Crystal  Space group  Case  Theory  Calculated bandgap energy [eV]
IrRhPt10  I4/mmm  +3% biaxial strain in the (001) plane, other dimensions held  optB86b-vdW  0.00
SnPdBaGe2  I4mm, tetragonal  -  hybrid DFT (HSE06)  0.00
InNa3Rb2I6  C2/m, monoclinic  -  r2SCAN+rVV10  3.08
CH3NH3AsO2·H2O  P21, monoclinic  -  hybrid DFT (HSE06)  5.15
Mo5AlTiTa  I4mm, tetragonal  -  r2SCAN+SOC  0.00
Mn2MgF6  P42/mnm, tetragonal  -  r2SCAN+U  4.06
RbOH·3H2O  P21/c, monoclinic  -  hybrid DFT (HSE06)  6.43
VCaO2  Fd-3m, cubic  -  hybrid DFT (HSE06)  2.71
C16H15AgClN3  P-1, triclinic  -  r2SCAN+rVV10  2.61
MnNb3P4  Amm2, orthorhombic  -  r2SCAN+rVV10  0.00
TcSr3N3  R-3, rhombohedral  -  DFT (r2SCAN)  0.00
PbInScI6  P312, trigonal  -  hybrid DFT (HSE06)  2.98